Calculated properties

- LaPtBi (P63mc): MACE-MPA-0 (machine-learned potential) elastic constant C44 36.68 GPa, Poisson's ratio (Hill average) 0.356, longitudinal speed of sound in a polycrystal 2.839 km/s, transverse speed of sound in a polycrystal 1.342 km/s, elastic Debye temperature 150.1 K
- Y2In3Ga3N8 (P3m1): PET-OMAD-S (machine-learned potential) elastic constant C44 28.02 GPa, Poisson's ratio (Hill average) 0.356, longitudinal speed of sound in a polycrystal 5.643 km/s, transverse speed of sound in a polycrystal 2.670 km/s, elastic Debye temperature 366.6 K
- Mg5STe4 (R3m): PET-OMat-S (machine-learned potential) elastic constant C44 10.24 GPa, Poisson's ratio (Hill average) 0.347, longitudinal speed of sound in a polycrystal 3.892 km/s, transverse speed of sound in a polycrystal 1.883 km/s, elastic Debye temperature 198.3 K
- Sc3In3TiSe8 (scandium indium titanium selenide) (R-3m, No. 166): PBEsol elastic constant C44 28.92 GPa, Poisson's ratio (Hill average) 0.215, longitudinal speed of sound in a polycrystal 3.859 km/s, transverse speed of sound in a polycrystal 2.324 km/s, elastic Debye temperature 263.1 K
- BiCuOTe (P4/nmm): r²SCAN elastic constant C44 17.98 GPa, Poisson's ratio (Hill average) 0.342, longitudinal speed of sound in a polycrystal 3.550 km/s, transverse speed of sound in a polycrystal 1.739 km/s, elastic Debye temperature 215.7 K
- Y2HfInN (yttrium hafnium indium nitride) (P4/mmm, No. 123): SevenNet-0 (machine-learned potential) elastic constant C44 32.78 GPa, Poisson's ratio (Hill average) 0.311, longitudinal speed of sound in a polycrystal 4.298 km/s, transverse speed of sound in a polycrystal 2.250 km/s, elastic Debye temperature 272.0 K
- CHf2Mn2Si2 (I4/mmm, No. 139): PET-OMat-S (machine-learned potential) elastic constant C44 76.92 GPa, Poisson's ratio (Hill average) 0.255, longitudinal speed of sound in a polycrystal 5.692 km/s, transverse speed of sound in a polycrystal 3.264 km/s, elastic Debye temperature 451.1 K
- TiZnGe (P-6m2): HSEsol elastic constant C44 66.29 GPa
- TiAgAl (P63/mmc): PET-OMat-S (machine-learned potential) elastic constant C44 44.26 GPa, Poisson's ratio (Hill average) 0.282, longitudinal speed of sound in a polycrystal 5.446 km/s, transverse speed of sound in a polycrystal 3.001 km/s, elastic Debye temperature 389.1 K
- palladium(II) sulfide (P63/mmc, No. 194): r²SCAN elastic constant C44 -2.42 GPa
- TaNi4Al5 (P4/mmm): PET-OMat-S (machine-learned potential) elastic constant C44 119.1 GPa, Poisson's ratio (Hill average) 0.294, longitudinal speed of sound in a polycrystal 6.058 km/s, transverse speed of sound in a polycrystal 3.271 km/s, elastic Debye temperature 463.0 K
- TaNi (P4/nmm): MACE-MPA-0 (machine-learned potential) elastic constant C44 87.06 GPa, Poisson's ratio (Hill average) 0.322, longitudinal speed of sound in a polycrystal 4.288 km/s, transverse speed of sound in a polycrystal 2.199 km/s, elastic Debye temperature 300.5 K
- AsCaCdH (P63mc, No. 186): SevenNet-0 (machine-learned potential) elastic constant C44 21.13 GPa, Poisson's ratio (Hill average) 0.290, longitudinal speed of sound in a polycrystal 3.882 km/s, transverse speed of sound in a polycrystal 2.111 km/s, elastic Debye temperature 256.3 K